DFT results

TaNbO$_{5}$ (P2/m) by r2SCAN meta-GGA => volume of the unit cell 172.9 Å³, number of formula units Z 2
PdBi (Cmcm) by r2SCAN meta-GGA => cell volume 171.9 Å³, number of atoms in the cell 8
MnCo$_{2}$Al$_{3}$ (P4/mmm) by MACE-MPA-0 (machine-learned potential) => unit cell volume 72.64 Å³, number of formula units Z 1
Y$_{2}$GaSn$_{2}$As (Amm2) by MACE-MPA-0 (machine-learned potential) => unit cell volume (12 atoms) 287.1 Å³
TiSe$_{5}$ (Cmcm) by r²SCAN+rVV10 => unit cell volume 585.6 Å³, number of formula units Z 4
Pb$_{3}$SnCd$_{2}$Te$_{6}$ (P3m1) by r2SCAN meta-GGA => cell volume V 385.5 Å³, number of formula units Z 1
Ag$_{2}$Cu$_{3}$F$_{10}$ (P1) by r²SCAN+U => unit cell volume (Z = 2) 385.5 Å³, volume per atom 12.85 Å³
Nd$_{2}$O$_{3}$ (C2/m) by mBEEF => volume of the conventional unit cell 151.0 Å³, number of atoms in the cell 10
HgPb$_{4}$S$_{5}$ (R-3m) by HSE06 hybrid DFT => unit cell volume (hexagonal axes, Z = 3) 759.2 Å³
InPbSb (Cm) by PET-MAD-S 1.6 (machine-learned potential) => cell volume V 358.3 Å³, number of formula units Z 4
CaSn4Se3S2 (Cm) by PET-OMat-S (machine-learned potential) => conventional cell volume (20 atoms) 534.9 Å³
CaTl$_{2}$Se$_{2}$O$_{8}$ (R-3m) by HSE06 hybrid DFT => unit cell volume (hexagonal axes, Z = 3) 653.5 Å³, volume per atom 16.76 Å³
UPdSb2 (P4/nmm) by MS0 (remark: not the ground state) => volume of the conventional unit cell (Z = 2) 178.0 Å³
ScInTe$_{3}$ (Cmc2$_{1}$) by HSEsol => cell volume 652.2 Å³, number of formula units Z 4
Ca$_{3}$Be$_{4}$(N$_{3}$)$_{2}$N$_{4}$ (P4) by DFT (PBE) => unit cell volume (Z = 1) 208.9 Å³, volume per atom 12.29 Å³
LaCuOSe (P4/nmm) by DFT (PBEsol) => unit cell volume 139.4 Å³, number of formula units Z 2
ordered SnS$_{1.5}$Se$_{0.5}$ (P3m1) by PBE+D3(BJ) => unit-cell volume (6 atoms) 140.3 Å³
TlNiF$_{5}$ (C2/c) by r²SCAN+U => unit cell volume 388.1 Å³, number of atoms in the cell 28
Ru3IrO8 (Cmmm) by LAK => unit cell volume (24 atoms) 261.3 Å³
MgHg3O4 (C2/m) by r²SCAN+rVV10 => unit cell volume 240.3 Å³, number of formula units Z 2
BaCa(NO$_{3}$)$_{4}$ (I-4) by r2SCAN meta-GGA => unit cell volume 480.2 Å³, number of formula units Z 2, volume per atom 13.34 Å³
Sr$_{5}$La$_{5}$CuNi$_{4}$O$_{20}$ (P1) by r²SCAN+U => cell volume V (Z = 1) 456.8 Å³
Ba$_{4}$MgSn (P4/mmm) by DFT (PBEsol) => cell volume 270.0 Å³, number of atoms in the cell 6
Fr$_{4}$CdP$_{2}$ (R-3m) by DFT (PBEsol) => volume of the unit cell (hexagonal axes, Z = 3) 946.0 Å³